The (0001) surface of Bi4As2Se3 (P-3m1) (ending in Se over Bi) was studied in r2SCAN+rVV10, where its surface energy equals 0.16 J/m².
Within r²SCAN, the (101) facet of ZnBaS2 (Pnma, orthorhombic) is found to have a surface energy of 0.48 J/m².
Within LDA, the (011) surface of Sc6Ti2O13 (Amm2) is found to have a surface energy of 0.96 J/m².
The (001) surface of Ga2Al3N5 (I4/mmm) (10.3 Å film) was studied in HSE06, where its surface energy equals 1.55 J/m².